Crystal, Space group, Theory, Result
W5B2Si, I4/mcm, PBEsol, volume of the unit cell 400.7 Å³; number of atoms in the cell 32
NbRuGe, P-6m2, PET-OMAD-S (machine-learned potential), conventional cell volume (3 atoms) 45.21 Å³; volume per atom 15.07 Å³
HfZrZn2, P4mm, r2SCAN, unit-cell volume (4 atoms) 73.31 Å³
CaPdAgAu, I-4m2, r2SCAN, cell volume (8 atoms) 149.7 Å³
LiLuTe2, P-421m, r2SCAN+rVV10, unit cell volume 226.8 Å³; number of atoms in the cell 8
Ga4Al2As3Sb3, P3m1, PBEsol, unit cell volume 309.5 Å³; number of formula units Z 1
Ca2Cu2AsBi, Amm2, HSE06, unit cell volume 272.5 Å³; number of atoms in the cell 12; volume per atom 22.71 Å³
half-Heusler LuPtBi, -, PBEsol, unit cell volume 284.6 Å³; number of formula units Z 4
LiTiO(PO4), Pnma, r2SCAN+U, conventional cell volume 341.4 Å³; number of formula units Z 4; volume per atom 10.67 Å³
Pt2AuSn4, R-3m, r2SCAN, unit-cell volume (hexagonal axes) 463.3 Å³; number of formula units Z 3; volume per atom 22.06 Å³
KNbO2F, P4/mmm, r2SCAN, cell volume 68.25 Å³; number of atoms in the cell 5
Co2Ga2Ge, P-3m1, N12, cell volume V (5 atoms) 65.81 Å³
BaNiSn2, R-3m, r2SCAN, cell volume V (hexagonal axes) 325.7 Å³; number of atoms in the cell 12
AlSi3, Pmma, r2SCAN, unit cell volume 615.0 Å³; number of atoms in the cell 32
CaAl2S4, R-3m, PBEsol+D3(BJ), volume of the conventional unit cell (hexagonal axes) 441.9 Å³; number of atoms in the cell 21
In2BiSb, P-4m2, PET-OMAD-S (machine-learned potential), unit cell volume (Z = 1) 144.9 Å³
Ga2SeS, P-3m1, r2SCAN+D4, unit cell volume 185.0 Å³; number of atoms in the cell 8
Co6NiTa2Sn2, P3m1, BEEF-vdW, cell volume (11 atoms) 155.0 Å³
SiGe, R3m, PET-MAD-S 1.6 (machine-learned potential), volume of the conventional unit cell (hexagonal axes) 513.5 Å³; number of atoms in the cell 24; volume per atom 21.40 Å³
ZrNbB4, Immm, PET-OMat-S (machine-learned potential), cell volume 117.5 Å³; number of formula units Z 2
Remeika phase La3Rh4Sn13, -, r2SCAN, unit-cell volume (Z = 2) 943.6 Å³; volume per atom 23.59 Å³
Cd2Zn3S2Se3, Imm2, CHGNet 0.3.0+D3(BJ) (machine-learned potential), unit cell volume 469.6 Å³; number of atoms in the cell 20; volume per atom 23.48 Å³
GeV3OS4, P-1, r2SCAN+rVV10, unit-cell volume 1182 Å³; number of atoms in the cell 72; volume per atom 16.42 Å³
ZnCdAl4O8, Amm2, PBEsol, conventional cell volume (28 atoms) 254.9 Å³; volume per atom 9.102 Å³